Calculated properties

[r2SCAN+rVV10 with HSE06 band edges] orthorhombic InSbS3(001)/trigonal ZrS2(0001): hole barrier from InSbS3 into ZrS2 = 0.30 eV, electron barrier from ZrS2 into InSbS3 = 0.78 eV
[r2SCAN+rVV10 with HSE06 band edges] Pnma GeS(001) on I-42d CuBSe2(101), fit 2: hole barrier from GeS into CuBSe2 = -0.297 eV, electron barrier from CuBSe2 into GeS = -0.953 eV